Simulation summary

crystal, symmetry, theory, result
beta-MgPd₃, -, PBE, unit-cell volume 63.51 Å³; number of atoms in the cell 4
tetragonal Ca1 Cu2 P2, I4/mmm, MACE-MPA-0 (machine-learned potential), unit-cell volume (10 atoms) 158.7 Å³
Ba3Ag4Zn4, Immm, r2SCAN, unit-cell volume (22 atoms) 583.0 Å³
cubic Rh1 V1, Pm-3m, r2SCAN, unit-cell volume (2 atoms) 27.85 Å³
Sc3NbO, Pm-3m, PBEsol, unit-cell volume 83.73 Å³; number of atoms in the cell 5
tetragonal Fe3 P1, I-4, r2SCAN, unit-cell volume (32 atoms) 363.5 Å³
CaCu5-type LaNi₅, -, r2SCAN, unit-cell volume 83.94 Å³; number of formula units Z 1; volume per atom 13.99 Å³
monoclinic Ge1 Pt1 Zr2, P2₁/m, r2SCAN, unit-cell volume 155.4 Å³; number of atoms in the cell 8
cubic Al1 Rh1 Sb1, F-43m, PBEsol, unit-cell volume 224.4 Å³; number of atoms in the cell 12
orthorhombic Fe1 Te2 V1, Pmna, r²SCAN+rVV10, unit-cell volume (Z = 4) 379.5 Å³
tetragonal Fe1 Ga5 Sc1, P4/mmm, HSE06, unit-cell volume (7 atoms) 111.5 Å³
wakefieldite (YVO₄), -, WC, unit-cell volume (24 atoms) 316.7 Å³; volume per atom 13.20 Å³
Zn3Ag, Imm2, PBEsol, unit-cell volume (Z = 2) 116.8 Å³
orthorhombic Ag3 In1 O2, Cmme, MACE-MPA-0 (machine-learned potential), unit-cell volume 465.1 Å³; number of atoms in the cell 24; volume per atom 19.38 Å³
monoclinic Cd1 F6 In1 Si1, C2, r2SCAN, unit-cell volume 253.3 Å³; number of atoms in the cell 18; volume per atom 14.07 Å³
orthorhombic Cu1 Ga1 O2, Cmcm, PBEsol, unit-cell volume (16 atoms) 174.4 Å³
cubic Au1 Ba2 Bi1, Fm-3m, PBEsol, unit-cell volume (Z = 4) 554.6 Å³; volume per atom 34.66 Å³
tetragonal Cs1 Li2 Rb1 Te2, P4mm, r2SCAN, unit-cell volume 205.8 Å³; number of formula units Z 1
orthorhombic Al7 Cu24 Pb1, Imm2, r2SCAN, unit-cell volume 794.9 Å³; number of atoms in the cell 64
orthorhombic Li3 Nb1 Se2 Te2, Cmm2, HISS, unit-cell volume (Z = 2) 541.3 Å³; volume per atom 33.83 Å³
monoclinic O4 Pt1 Rb2 Sr1, P2/c, r2SCAN, unit-cell volume (Z = 2) 261.3 Å³; volume per atom 16.33 Å³
fcc Pb, -, EAM (force field), unit-cell volume (4 atoms) 121.2 Å³; volume per atom 30.31 Å³
cubic B1 Sc2, Fd-3m, r2SCAN, unit-cell volume 1024 Å³; number of atoms in the cell 48
monoclinic S1 Se3 Zr5, Cm, r2SCAN, unit-cell volume (Z = 2) 392.0 Å³